We ran HSE06+SOC on holes in TlInS2 [R-3m] and found that its maximum power factor divided by relaxation time at 900 K with a Seebeck coefficient magnitude of at least 100 μV/K is 27 ×10¹⁰ W/(m K² s). We ran r2SCAN on SrLa7Cu3ZnO16 [P1] and found that its stiffness coefficient c24 is -2.4 GPa, its stiffness coefficient c25 is -0.9 GPa, its stiffness coefficient c26 is -3.2 GPa, its stiffness coefficient c34 is -0.1 GPa, its stiffness coefficient c35 is -1.0 GPa and its stiffness coefficient c36 is -0.5 GPa.